Sr2Al3Si4 in Cmce | DFT (r2SCAN) | calculated Eg 0.00 eV
HgMgNaSbTe in P3m1 | r²SCAN+rVV10 | density 5.48 g/cm³ | energy relative to the most stable decomposition products 36 meV/atom | energy of cohesion 2.39 eV/atom | Fermi-level density of states 0.01 per eV per atom
wurtzite aluminium nitride, Be replacing Al complexed with Y replacing Al (Be_{Al}–Y_{Al}) | PBE0 | (1-/0) defect level above the top of the valence band 1.50 eV
ZnMgBaS3 in Cmcm, T = 300 K | DFT (r2SCAN) | intragranular κ_lat along the a axis (grain size 100 nm) 2.1 W/mK | intragranular κ_lat along the b axis (grain size 100 nm) 1.1 W/mK | lattice thermal conductivity κL of an individual 100 nm crystallite along the c axis 1.2 W/mK
CO2 in Pa-3 | G0W0+BSE | binding energy Eb of the lowest-energy direct exciton 4.388 eV | 589 nm refractive index with excitonic contributions included 1.470 [measured: refractive index = 1.41 (solid, at 589 nm)]
C9H8O4 in P-1 | r²SCAN+rVV10 shifted to the HSE06 gap | direct absorption edge (α = 1 μm⁻¹) 4.71 eV | calculated energy difference ΔE (absorption onset minus band gap) 0.03 eV | direct absorption edge (α = 10 μm⁻¹) 4.81 eV | coefficient of direct absorption for 589 nm light 0.00 per μm | ideal solar cell efficiency for a 0.5 μm thick absorber with direct absorption only 0.0 %
C6H15BaO13P3 in P-1 | r²SCAN+rVV10 | electron effective mass m* 4.90 m_0
amorphous Si28.8Mg7La3.1O44.6N16.5 | r²SCAN+rVV10 (remark: a learned potential made the glass) | average Born effective charge of La 3.91 e | average Born effective charge of Mg 2.09 e | average Born effective charge of N -2.16 e | average Born effective charge of O -1.85 e | average Born effective charge of Si 3.18 e